Within r2SCAN+rVV10, Al4SbAs3 (P-43m) is found to have a specific heat c at T = 300 K of 0.392 J/g·K.